Computed values

MAX-phase Ti2GaC
functional: r²SCAN, intrinsic part, bands filled at 300 K
spin Hall conductivity in r2SCAN with the spin along its own flow: 103 ħ/e S/cm
spin Hall conductivity in r2SCAN: -154 ħ/e S/cm

LiGaGe (P6_3mc)
functional: r²SCAN, intrinsic part, bands filled at 300 K
spin Hall conductivity in r2SCAN with the spin along its own flow: 6 ħ/e S/cm
spin Hall conductivity in r2SCAN: 10 ħ/e S/cm

Hf3GeN (Cmcm)
functional: r²SCAN, intrinsic part, bands filled at 300 K
spin Hall conductivity in r2SCAN with the spin along its own flow: 103 ħ/e S/cm
spin Hall conductivity in r2SCAN: -590 ħ/e S/cm